Mg₂Ge₂As₃P [C2], temperature: 600, bands: hse06, carriers: holes, doping: 19
functional: r2SCAN's bands fitted to HSE06's (without spin-orbit coupling)
HSE06 bandgap used in the calculation: 1.77 eV